Calculated properties

La2NiZnP4 (I-42d) by DFT-r2SCAN → magnetic moment 0.00 μB per formula unit
rock-salt PbSe (Fm-3m) by vdW-DF3-opt2 → magnetic moment 0.00 μB per formula unit
Ce2Co2AlAs (P4mm) by DFT-PBE (remark: another spin order may be lower) → magnetic moment 2.49 μB per formula unit
NiPd2Fe (P4/mmm) by DFT-HSE06 → magnetic moment 5.28 μB per formula unit
CaZn(CO3)2 (R32) by DFT-r2SCAN → magnetic moment 0.00 μB per formula unit
FeCo2Ni (P4/mmm) by DFT-PBE → magnetic moment 6.49 μB per formula unit
Co9Ga8Sn2 (P4/mmm) by DFT-r2SCAN (remark: the magnetic order is undecided) → magnetic moment 0.81 μB per formula unit
Mn3Fe8Si5 (Pm-3m) by DFT-r2SCAN → magnetic moment 0.00 μB per formula unit
Si2ClF7 (R3m) by r²SCAN+D4 → magnetic moment 0.00 μB per formula unit
Pd5Au4Sn (Cmmm) by DFT-PBEsol → magnetic moment 0.00 μB per formula unit
MnZrO3 (R3c) by LDA+U (remark: not the ground state) → magnetic moment 5.0 μB per formula unit
Fe2Pd6Ag (C2/m) by DFT-HSE06 → magnetic moment 8.39 μB per formula unit
Ta2N3 (P-3m1) by DFT-r2SCAN → magnetic moment 0.00 μB per formula unit
BeSn2N2 (Pmc21) by r²SCAN+rVV10 → magnetic moment 0.00 μB per formula unit
Mn5Sb2O12 (I41/acd) by DFT-r2SCAN (remark: the magnetic order is undecided) → magnetic moment 0.00 μB per formula unit
Fe2Co3PtNi2 (Fmm2) by DFT-PBE (remark: another spin order may be lower) → magnetic moment 11.54 μB per formula unit
Hf2Ni5Ir (Pbam) by DFT-r2SCAN → magnetic moment 0.19 μB per formula unit
PdMnSb (I-4m2) by SCAN (remark: not the ground state) → magnetic moment 0.00 μB per formula unit
BiOCl (R-3m) by r²SCAN+rVV10 → magnetic moment 0.00 μB per formula unit
Hf4FeP (P4/mcc) by DFT-PBE → magnetic moment 0.00 μB per formula unit
YMn2Sn2 (Fmmm) by DFT-r2SCAN (remark: another spin order may be lower) → magnetic moment 7.80 μB per formula unit
K2Si2O5 (Cc) by DFT-r2SCAN → magnetic moment 0.00 μB per formula unit
TlFe(SO4)2 (P-3) by DFT-r2SCAN → magnetic moment 0.00 μB per formula unit
Mg3GaN (Pm-3m) by DFT-PBEsol → magnetic moment 0.00 μB per formula unit
MgZnO2 (Pmmn) by DFT-r2SCAN → magnetic moment 0.00 μB per formula unit
Ba2Sn3O8 (C2/m) by r²SCAN+rVV10 → magnetic moment 0.00 μB per formula unit
FeNi2 (Cmmm) by DFT-PBE → magnetic moment 4.11 μB per formula unit
D019 Mn3Ge by DFT-r2SCAN → magnetic moment 10.40 μB per formula unit
MnFe8Co3Pt4 (P4mm) by HSEsol (remark: another spin order may be lower) → magnetic moment 35.53 μB per formula unit
Li2Pd2PtO7 (C2/m) by DFT-r2SCAN → magnetic moment 0.00 μB per formula unit
LiZnVO4 (R3) by DFT-r2SCAN → magnetic moment 0.00 μB per formula unit
Pd3Cu21Ag2Au10 (P4/mmm) by DFT-r2SCAN → magnetic moment 0.00 μB per formula unit